| formula | space group | case | theory | remark | maximum zone-center phonon frequency (no LO-TO splitting) [cm⁻¹] |
|---|---|---|---|---|---|
| Sn2SiGe2 | R3m | at 6 GPa | DFT-r2SCAN | without LO-TO splitting | 402 |